Computed values

crystal; space group; functional; remark; result
orthorhombic GeS; Pnma; r2SCAN + spin-orbit coupling; -; undoped Seebeck coefficient with scattering by density of states (900 K) -369 μV/K
CuTaO3; C2/m; r2SCAN + spin-orbit coupling; "The undoped crystal's own electrons and holes change the coefficient by 10 μV/K or more up to 10¹⁸ per cm³ at 900 K, and the second set's often at heavier doping and lower temperature too. Those values hang on the gap, and on giving electrons and holes the same relaxation time. r2SCAN usually makes a gap too narrow. HSE06 gives these bands a gap of 2.84 eV; The holes are so heavy that they may hop rather than move in bands, which the calculation assumes"; undoped Seebeck coefficient with scattering by density of states (900 K) -811 μV/K
InAl3As4; P-43m; r2SCAN + spin-orbit coupling; -; undoped Seebeck coefficient with scattering by density of states (900 K) -462 μV/K
SrAg2GeSe2S2; C2; r2SCAN + spin-orbit coupling; The undoped crystal's own electrons and holes change the coefficient by 10 μV/K or more up to 10¹⁸ per cm³ at 900 K, and the second set's often at heavier doping and lower temperature too. Those values hang on the gap, and on giving electrons and holes the same relaxation time. r2SCAN usually makes a gap too narrow. HSE06 gives these bands a gap of 1.09 eV; "undoped Seebeck coefficient with scattering by density of states (300 K) -508 μV/K; undoped Seebeck coefficient with scattering by density of states (600 K) -134 μV/K; undoped Seebeck coefficient with scattering by density of states (900 K) -16 μV/K"
K2AuP; Cmcm; HSE06 + spin-orbit coupling; -; undoped Seebeck coefficient with scattering by density of states (900 K) -785 μV/K
Ba6Hf5S16; I4/mmm; r2SCAN + spin-orbit coupling; The undoped crystal's own electrons and holes change the coefficient by 10 μV/K or more up to 10¹⁹ per cm³ at 900 K, and the second set's often at heavier doping and lower temperature too. Those values, of which some even have their sign reversed, hang on the gap, and on giving electrons and holes the same relaxation time. r2SCAN usually makes a gap too narrow. HSE06 gives these bands a gap of 1.32 eV; "undoped Seebeck coefficient with scattering by density of states (600 K) -743 μV/K; undoped Seebeck coefficient with scattering by density of states (900 K) -495 μV/K"
ZnAlSbTe; R3m; HSE06 + spin-orbit coupling; -; undoped Seebeck coefficient with scattering by density of states (900 K) -377 μV/K
BaInAsO; Pmc2_1; HSE06 + spin-orbit coupling; -; "undoped Seebeck coefficient with scattering by density of states (600 K) -831 μV/K; undoped Seebeck coefficient with scattering by density of states (900 K) -571 μV/K"